First-principles data

DFT-r2SCAN gives a neutral N vacancy in orthorhombic MgGeN2 (Pna21) a change in total supercell magnetisation on introducing a vacancy of 1 μ_B.

DFT-r2SCAN gives a neutral Y-site vacancy (VY) in Y3MnNi8 (R3m, #160) a change in total supercell magnetisation on introducing a vacancy of 1.59 μ_B.

r²SCAN+rVV10 gives a neutral Se-site vacancy (VSe) in InGeSe (R-3m, #166) a change in total supercell magnetisation on introducing a vacancy of 0.00 μ_B.

DFT-r2SCAN predicts that a neutral S-site vacancy (VS) in Sc4AgS2 (Cmcm, #63) has a change in total supercell magnetisation on introducing a vacancy of 0.00 μ_B.

DFT-HSE06 gives a neutral O-site vacancy (VO) in RbTaTeO6 (Imma, #74) a change in total supercell magnetisation on introducing a vacancy of 0.00 μ_B.

DFT-r2SCAN gives a neutral O-site vacancy (VO) in Ba6Ni5O15 (R32, #155) a change in total supercell magnetisation on introducing a vacancy of 0.00 μ_B.

DFT-r2SCAN gives a neutral N-site vacancy (VN) in Li10Zn8N9 (P31m, #157) a change in total supercell magnetisation on introducing a vacancy of 0.00 μ_B.